Ag2ZnSiS4 in I-4 | HSE | minimum optical phonon frequency ω_min at the Γ point (imaginary modes negative) 37.81 cm-1
Sr₂LuPO₆ in Fm3̄m, initially in the Fm-3m phase | GGA-PBEsol | minimum optical phonon frequency ω_min at the Γ point (imaginary modes negative) 51.64 cm-1 | ⟨ε_∞⟩ 4.157 | n_∞ (orientational average) 2.039 | linear birefringence (e-ray index minus o-ray index) 0.000
Ag₂SiTe₃ in Imm2 | GGA-PBEsol (remark: metallic, and in good metals electrons carry most of the heat; the lattice part leaves out scattering by electrons, so may be too high) | minimum optical phonon frequency ω_min at the Γ point (imaginary modes negative) 25.82 cm-1 | orientation-averaged phonon thermal conductivity at 300 K 1.439 W m⁻¹ K⁻¹ | isotopically pure lattice thermal conductivity κ_pure at 300 K, averaged over x, y and z 1.452 W m⁻¹ K⁻¹
Cu₅Si in P6̄2m, ε = -3% along [112̄0], all other strain components zero | GGA-PBEsol | minimum optical phonon frequency ω_min at the Γ point (imaginary modes negative) 118.2 cm-1
Na₂CuAsSe₄ in I4̄2m, fixed Na₂CuAsS₄ cell | r²SCAN | minimum optical phonon frequency ω_min at the Γ point (imaginary modes negative) 10.16 cm-1
Fe₂Pd₆Cu in Fmmm | EAM (force field) | minimum optical phonon frequency ω_min at the Γ point (imaginary modes negative) 102.1 cm-1
CdIn₂GeSbAs₃ in Cm, uniaxially strained by +1.5% along [010] | SevenNet-l3i5 (machine-learned potential) | minimum optical phonon frequency ω_min at the Γ point (imaginary modes negative) 47.10 cm-1
SrCr2Sb2 in P-3m1 | r²SCAN | minimum optical phonon frequency ω_min at the Γ point (imaginary modes negative) 68.51 cm-1
K₂AgI₂Br in Immm, fixed K₂NaI₂Br cell | GGA-PBEsol | minimum optical phonon frequency ω_min at the Γ point (imaginary modes negative) -60.61 cm-1 | ⟨ε_∞⟩ 3.607 | n_∞ (orientational average) 1.899
Sb4AlP4As in I-4m2 | PET-OMAD-S (machine-learned potential) | minimum optical phonon frequency ω_min at the Γ point (imaginary modes negative) -58.83 cm-1
Sn₇Ge₃PbSi in P3m1, pressurized to 1.5 GPa | r²SCAN | minimum optical phonon frequency ω_min at the Γ point (imaginary modes negative) 25.15 cm-1
C₈H₇BrSe₂ in P1̄ | rVV10 | minimum optical phonon frequency ω_min at the Γ point (imaginary modes negative) 21.37 cm-1
Ca₂O₂Cl₃ in C2/m, uniaxially strained by -2% along [100] | HSE | minimum optical phonon frequency ω_min at the Γ point (imaginary modes negative) 85.98 cm-1
La₆MoO₁₂ in R3̄, under biaxial strain of +1.5% in the (101̄0) plane | r²SCAN | minimum optical phonon frequency ω_min at the Γ point (imaginary modes negative) 78.97 cm-1 | ⟨ε_∞⟩ 4.550 | n_∞ (orientational average) 2.133
Ga₂Al₂P₃Sb in C2, pressurized to 6 GPa | BEEF-vdW | minimum optical phonon frequency ω_min at the Γ point (imaginary modes negative) 81.14 cm-1
PbSbO₂F in P2₁/m | SevenNet-0 (machine-learned potential) | minimum optical phonon frequency ω_min at the Γ point (imaginary modes negative) 37.72 cm-1